* Mg2GaSbN4 in Pmn21, interstitial H, in the growth that favours it most: r2SCAN with HSE06 band edges E_f(q = +1, E_F = E_VBM) -0.76 eV, E_f(q = 0, E_F = E_VBM) 1.85 eV, E_f(q = -1, E_F = E_VBM) 4.69 eV
* CaGe4O9 in C2, calcium vacancy (V_{Ca}), in the growth that favours it most: r2SCAN with HSE06 band edges E_f(q = +2, E_F = E_VBM) 3.37 eV, E_f(q = +1, E_F = E_VBM) 4.29 eV, E_f(q = -1, E_F = E_VBM) 6.14 eV, E_f(q = -2, E_F = E_VBM) 8.12 eV
* stannite-type Cu2ZnSnS4, zinc antisite on the copper site (Zn_{Cu}), in the growth that favours it most: r2SCAN with HSE06 band edges E_f(q = +1, E_F = E_VBM) -0.18 eV, E_f(q = 0, E_F = E_VBM) 0.96 eV
* Pb5Zr2Ti3O15 in Pmm2, O vacancy, site 2h at 0.5 0.1 0.89, in the growth that favours it most: r2SCAN with HSE06 band edges (remark: further charges may be stable) E_f(q = +2, E_F = E_VBM) -2.94 eV, E_f(q = +1, E_F = E_VBM) 0.09 eV, E_f(q = 0, E_F = E_VBM) 2.57 eV
* CdSnP2 chalcopyrite, cadmium vacancy (V_{Cd}), in the growth that favours it most: r2SCAN+rVV10 with HSE06 band edges (remark: further charges may be stable) E_f(q = +2, E_F = E_VBM) 1.66 eV, E_f(q = +1, E_F = E_VBM) 1.95 eV, E_f(q = 0, E_F = E_VBM) 2.49 eV, E_f(q = -2, E_F = E_VBM) 3.40 eV
* Cu3PSe4 in I-42m, Cl on Se's site, in the growth that favours it most: r2SCAN with HSE06 band edges E_f(q = -1, E_F = E_VBM) 1.38 eV
* ordered GeSe0.25S0.75 in P-1, sulfur antisite on the germanium site (S_{Ge}), site 2i at 0.24 0.86 0.37, in the growth that favours it most: r2SCAN+rVV10 with HSE06 band edges E_f(q = +2, E_F = E_VBM) 2.38 eV, E_f(q = +1, E_F = E_VBM) 2.38 eV, E_f(q = 0, E_F = E_VBM) 2.13 eV, E_f(q = -1, E_F = E_VBM) 3.03 eV, E_f(q = -2, E_F = E_VBM) 3.42 eV
* Y4Ti3GeO14 in R-3m, yttrium vacancy (V_{Y}), site 3a at 0 0 0, in the growth that favours it most: r2SCAN with HSE06 band edges E_f(q = +3, E_F = E_VBM) 2.72 eV, E_f(q = +2, E_F = E_VBM) 3.53 eV, E_f(q = +1, E_F = E_VBM) 4.01 eV, E_f(q = 0, E_F = E_VBM) 4.81 eV, E_f(q = -3, E_F = E_VBM) 7.33 eV
* wurtzite CdSe, lithium at the cadmium position (Li_{Cd}), in the growth that favours it most: r2SCAN+rVV10 with HSE06 band edges E_f(q = +1, E_F = E_VBM) 1.24 eV, E_f(q = 0, E_F = E_VBM) 1.07 eV, E_f(q = -1, E_F = E_VBM) 1.17 eV
* HgCdTeSe in R3m, Te on Se's site, in the growth that favours it most: r2SCAN+rVV10 with HSE06 band edges (remark: Its formation energy is below zero at every Fermi level, so either the crystal takes up this defect in bulk, or a competing phase that would limit it isn't listed) E_f(q = 0, E_F = E_VBM) -0.22 eV
* α-Li3BO3, cobalt at the lithium position (Co_{Li}), site 4e at 0.01 0.23 0.48, in the growth that favours it most: r2SCAN with HSE06 band edges E_f(q = -3, E_F = E_VBM) 21.62 eV
* Ag3TaS4 in P-43m, interstitial silver (Ag_{i}), in the growth that favours it most: r2SCAN+rVV10 with HSE06 band edges (remark: further charges may be stable) E_f(q = +1, E_F = E_VBM) -0.20 eV, E_f(q = 0, E_F = E_VBM) 1.63 eV